rhombohedral ErLiSe$_2$ (space group R$\bar{3}$m, rhombohedral) / r2SCAN meta-GGA / Froehlich coupling parameter of the electron polaron: 1.61 / polaron binding energy E$_{pol}$ (electron): 54 meV / e⁻ polaron eff. mass: 0.61 m₀ / hole Fröhlich parameter α$_h$: 2.30 / stabilisation energy of the hole polaron: 77 meV / m$_{pol}$ (holes): 1.5 m₀
Cu2InGaTe4 (space group I-4) / r2SCAN+rVV10 and r2SCAN / Froehlich coupling parameter of the electron polaron: 0.084 / polaron binding energy E$_{pol}$ (electron): 1.8 meV / e⁻ polaron eff. mass: 0.067 m₀ / hole Fröhlich parameter α$_h$: 0.205 / stabilisation energy of the hole polaron: 4.5 meV / ⟨ħω_LO⟩: 22 meV
monoclinic YGeF$_7$ (space group P2$_1$/c, monoclinic) / r2SCAN meta-GGA / Froehlich coupling parameter of the electron polaron: 4.49 / polaron binding energy E$_{pol}$ (electron): 260 meV / e⁻ polaron eff. mass: 2.6 m₀ / ⟨ħω_LO⟩: 54 meV
tetragonal ZnCaSi$_2$N$_4$ (space group I$\bar{4}$, tetragonal) / r2SCAN meta-GGA / Froehlich coupling parameter of the electron polaron: 1.01 / polaron binding energy E$_{pol}$ (electron): 75 meV / e⁻ polaron eff. mass: 0.43 m₀ / hole Fröhlich parameter α$_h$: 3.27 / stabilisation energy of the hole polaron: 252 meV / m$_{pol}$ (holes): 7.3 m₀
tetragonal BiAg$_2$LaO$_2$S$_2$ (space group P4mm, tetragonal) / r2SCAN meta-GGA / Froehlich coupling parameter of the electron polaron: 1.30 / polaron binding energy E$_{pol}$ (electron): 42 meV / e⁻ polaron eff. mass: 0.34 m₀ / ⟨ħω_LO⟩: 32 meV
monoclinic SrBiO$_5$N (space group Cm, monoclinic) / r2SCAN meta-GGA / Froehlich coupling parameter of the electron polaron: 5.96 / hole Fröhlich parameter α$_h$: 5.20 / stabilisation energy of the hole polaron: 254 meV / m$_{pol}$ (holes): 11 m₀ / ⟨ħω_LO⟩: 45 meV
trigonal GeAsTe$_3$ (space group P$\bar{3}$1m, trigonal) / r2SCAN+rVV10 and r2SCAN / Froehlich coupling parameter of the electron polaron: 0.326 / polaron binding energy E$_{pol}$ (electron): 4.7 meV / e⁻ polaron eff. mass: 0.091 m₀ / hole Fröhlich parameter α$_h$: 0.887 / stabilisation energy of the hole polaron: 13 meV / m$_{pol}$ (holes): 0.60 m₀
hexagonal AlK$_3$Cs$_6$Sb$_4$ (space group P6$_3$/mmc, hexagonal) / r2SCAN+rVV10 and r2SCAN / Froehlich coupling parameter of the electron polaron: 1.40 / polaron binding energy E$_{pol}$ (electron): 18 meV / hole Fröhlich parameter α$_h$: 2.46 / stabilisation energy of the hole polaron: 32 meV / m$_{pol}$ (holes): 1.9 m₀